Computed values

DFT (LDA) run on ordered AlAs₀.₂₅P₀.₇₅ (No. 221) finished: E_mix (ref. AlAs and AlP, both Fm3̄m) = 14.42 meV atom⁻¹, shear modulus (VRH average) = 48.11 GPa, Young's modulus (Voigt–Reuss–Hill average) = 125.0 GPa, max. Γ phonon freq. (computed cell) = 299.6 1/cm, ν_VRH = 0.300, longitudinal wave velocity of the polycrystalline aggregate = 6.895 km/s